## ZrRh3Ga2 in P-3m1
DFT-r2SCAN results
4d-projected local density of states at the Fermi level per eV per zirconium atom: 0.58
4d-projected local density of states at the Fermi level per eV per rhodium atom: 0.72
4s-projected local density of states at the Fermi level per eV per gallium atom: 0.015
4p-projected local density of states at the Fermi level per eV per gallium atom: 0.34

## SnS in P212121, (010) surface, ending in half a plane of Sn over Sn, from the bulk band edges
r2SCAN+rVV10 results
surface electron affinity (EA): 3.63 eV
experiment: SnS (Pnma): surface electron affinity = 3.65 eV (single crystal, 300 K, XPS and IPES)

## Ra2ZnIrO6 in Fm-3m
DFT-r2SCAN results
V/N: 13.9 A^3/atom

## stannite-type copper manganese tin selenide
DFT-r2SCAN results
Mn-projected spin moment magnitude from a calculation with spin-orbit coupling: 4.26 μ_B

## Ba12FeSi3S20 in Pm
r2SCAN+rVV10 results
electron effective mass at 15° from c*: 1.3 m₀
conduction-band effective mass at 15° from the a axis: 13 m₀

## melt-quenched amorphous germanium-tellurium-selenium-sulfur (27 at.% Ge, 36 at.% Te, 27 at.% Se and 10 at.% S)
r2SCAN+rVV10 results
remark: a learned potential made the glass
electronic dielectric constant εel: 10.1
static relative permittivity: 16.1

## ZrAuAl2 in Cmcm
DFT-r2SCAN results
unsigned quadrupole coupling constant (QCC) of Al: 3.99 MHz
highest Al NQR frequency: 1.18 MHz

## lutetium pyrogermanate in P-1, Lu vacancy, site 2i at 0.23 0.45 0.24
r2SCAN with HSE06 band edges results
remark: further charges may be stable
(0/-) CTL above the VBM: 1.33 eV
(0/-) CTL below the CBM: 3.97 eV
(2-/3-) CTL above the VBM: 2.49 eV
(2-/3-) CTL below the CBM: 2.81 eV

## Ca2BiFeO6 in C2/m
r2SCAN+U results
second-order elastic constant C11: 249 GPa
second-order elastic constant C12: 80.4 GPa
second-order elastic constant C13: 122 GPa
second-order elastic constant C22: 254 GPa
second-order elastic constant C23: 105 GPa
second-order elastic constant C33: 256 GPa

## Tl4Mg3Cl10 in I4/mmm
r2SCAN+rVV10 results
mean atoms-in-molecules (AIM) basin volume for Tl: 30.8 Å3
mean atoms-in-molecules (AIM) basin volume for Mg: 5.3 Å3
mean atoms-in-molecules (AIM) basin volume for Cl: 29.0 Å3

## K3BiTa2O9 in P-3m1
r2SCAN shifted to the HSE06 gap results
long-wavelength refractive index: 2.10
high-frequency dielectric constant: 4.43
optical constant n at 589 nm: 2.18
long-wavelength birefringence: 0.004
birefringence Δn at 589 nm: 0.006
Abbe number Vd: 20

## PbNi(BO3)2 in R-3
r2SCAN+U results
lowest optical phonon frequency at Γ: 160 cm-1

## LiNbIrGa in F-43m
DFT-PBEsol results
ΔEf: -0.59 eV/atom

## Ag2Cr3NbS8 in P222_1
DFT-r2SCAN results
energy above the convex hull: 10 meV atom⁻¹
E_coh per atom: 4.17 eV/atom
theoretical density: 4.43 g/cm3

## rock-salt hafnium mononitride in Fm-3m
DFT-PBEsol results
ΔEf: -1.90 eV/atom
experiment: formation enthalpy = -369.4 kJ/mol (NaCl type)

## GdB12 in Fm-3m
DFT-r2SCAN results
remark: metallic, and in good metals electrons carry most of the heat
ratio of bulk modulus to shear modulus: 1.04
vl: 10.6 km/s
transverse sound velocity: 6.87 km/s
average sound velocity: 7.54 km/s
Debye temperature (ΘD): 1116 K
glass limit of κ_lat: 3.3 W m-1 K-1